DFT results

Compound	Space group	Theory	Result
LaRhGa3	I4mm	DFT-PBEsol	product of resistivity and electron mean free path in the ab plane 9.543 10⁻¹⁶ Ω m²; ρ0λ along c 19.75 10⁻¹⁶ Ω m²; VRH Poisson's ratio 0.354; longitudinal acoustic velocity (polycrystalline average) 4.190 km s⁻¹; isotropic aggregate VS 1.992 km s⁻¹; Debye temperature from elastic constants 248.8 K
ordered Ba0.75Sr0.25Te	Pm-3m	DFT-PBEsol	ε(0) 13
TiWO5	Pmn2_1	PET-OMat-S (machine-learned potential)	modulus of rigidity (Hill average) 59.36 GPa; aggregate Young's modulus Y (VRH) 158.3 GPa; VRH Poisson's ratio 0.333; longitudinal acoustic velocity (polycrystalline average) 6.602 km s⁻¹; isotropic aggregate VS 3.301 km s⁻¹; Debye temperature from elastic constants 462.2 K
Fe(OH)2F	Cc	DFT (r2SCAN)	largest altermagnetic splitting between spin-up and spin-down bands 0.17 eV; average altermagnetic spin splitting 0.036 eV; stabilization energy of the best altermagnetic state over the best non-altermagnetic state 52.5 meV per magnetic atom